Compound & Space group & Functional & Long-wavelength birefringence in the independent-particle approximation & Static refractive index in the independent-particle approximation \\
\hline
InGaO$_{2}$ & I4/mcm & r²SCAN with independent particles and HSE06's gap, at long wavelengths & 0.806 & 2.56 \\
Ge$_{4}$Se$_{3}$S & P$\bar{1}$ & r²SCAN+D4 with independent particles and HSE06's gap, at long wavelengths & 0.077 & 3.39 \\
Mg₂MnO₆W & #146 & r²SCAN+U with independent particles and r²SCAN+U's gap, at long wavelengths & 0.053 & 2.14 \\
GeAs$_{2}$S & Pmn2$_{1}$ & r²SCAN+rVV10 with independent particles and HSE06's gap, at long wavelengths & 0.263 & 3.54 \\